{"formula": "C2CrTi", "sg": "#194", "xc": "r2SCAN meta-GGA", "highest vibration at Γ, without the longitudinal shift [cm⁻¹]": 693, "lowest optical vibration [cm⁻¹]": 159, "root-mean-square frequency of the vibrations [cm⁻¹]": 476}
{"formula": "CaCu5", "sg": "P6/mmm", "xc": "r2SCAN meta-GGA", "highest vibration at Γ, without the longitudinal shift [cm⁻¹]": 263, "lowest optical vibration [cm⁻¹]": 102, "frequency of Ca in step with its own copies [cm⁻¹]": 165.6}